Computed values

* CrAlSe3 in P2_1/m, #11, 2D sheet, 1 layer thick: PBEsol+DMFT largest long-lived d-shell local moment in the paramagnetic state 3.247 Bohr magnetons, largest instantaneous d-electron local moment 3.442 Bohr magnetons
* Co3CuInBi in P3m1, #156: PBEsol+DMFT largest long-lived d-shell local moment in the paramagnetic state 0.420 Bohr magnetons, largest instantaneous d-electron local moment 1.415 Bohr magnetons, m*/m_band 1.764
* CrPt5 in Pm, #6, [010] axis strained uniaxially by +2.4%: PBEsol+DMFT largest long-lived d-shell local moment in the paramagnetic state 3.426 Bohr magnetons, largest instantaneous d-electron local moment 3.683 Bohr magnetons
* La2Ni3ZnSb4 in P-4m2, #115: PBEsol+DMFT largest long-lived d-shell local moment in the paramagnetic state 0.040 Bohr magnetons, largest instantaneous d-electron local moment 0.933 Bohr magnetons, m*/m_band 1.130
* CoPtZn2(110) in Fm-3m, #225, 6.2 Å thick film: PBEsol+DMFT largest long-lived d-shell local moment in the paramagnetic state 1.271 Bohr magnetons, largest instantaneous d-electron local moment 1.651 Bohr magnetons, m*/m_band 4.913
* Ba2SrRuO6 in R-3, #148: PBEsol+DMFT largest long-lived d-shell local moment in the paramagnetic state 1.438 Bohr magnetons, largest instantaneous d-electron local moment 2.100 Bohr magnetons, m*/m_band 2.168
* TaIrRhZn in I-4m2, #119, [001] axis strained uniaxially by +1.5%: PBEsol+DMFT largest long-lived d-shell local moment in the paramagnetic state 0.052 Bohr magnetons, largest instantaneous d-electron local moment 1.190 Bohr magnetons, m*/m_band 1.029
* CrSbF6 in R-3, #148, under +4.5% shear between [1-100] and [0001]: PBEsol+DMFT largest long-lived d-shell local moment in the paramagnetic state 2.945 Bohr magnetons, largest instantaneous d-electron local moment 3.034 Bohr magnetons
* FeIr3 in Pm-3m, #221, [001] axis strained uniaxially by -0.8%: PBEsol+DMFT largest long-lived d-shell local moment in the paramagnetic state 0.804 Bohr magnetons, largest instantaneous d-electron local moment 2.033 Bohr magnetons, m*/m_band 1.404
* Fe8Li3ZnGe4 in I4/mmm, #139: PBEsol+DMFT largest long-lived d-shell local moment in the paramagnetic state 1.340 Bohr magnetons, largest instantaneous d-electron local moment 2.079 Bohr magnetons, m*/m_band 3.315
* CoIrGeSi3 in Cm: PBEsol+DMFT largest long-lived d-shell local moment in the paramagnetic state 0.021 Bohr magnetons, largest instantaneous d-electron local moment 1.285 Bohr magnetons, m*/m_band 1.042
* Ti5CrC2N4 in P1, #1, H_i⁰, cell size N_atoms = 24: PBEsol+DMFT largest long-lived d-shell local moment in the paramagnetic state 1.511 Bohr magnetons, largest instantaneous d-electron local moment 2.284 Bohr magnetons
* HgCoS2 in R-3m, #166: PBEsol+DMFT largest long-lived d-shell local moment in the paramagnetic state 0.133 Bohr magnetons, largest instantaneous d-electron local moment 1.349 Bohr magnetons, m*/m_band 1.165
* Sc2FeGa4Sn2 in I4/mmm, #139: PBEsol+DMFT largest long-lived d-shell local moment in the paramagnetic state 0.188 Bohr magnetons, largest instantaneous d-electron local moment 1.725 Bohr magnetons, m*/m_band 1.161
* FePt3Cu2(010) in Cmmm, #65, 5.8 Å thick film: PBEsol+DMFT largest long-lived d-shell local moment in the paramagnetic state 2.994 Bohr magnetons, largest instantaneous d-electron local moment 3.114 Bohr magnetons
* SrCo6As2 in P4/mmm, #123: PBEsol+DMFT largest long-lived d-shell local moment in the paramagnetic state 1.145 Bohr magnetons, largest instantaneous d-electron local moment 1.683 Bohr magnetons, m*/m_band 2.509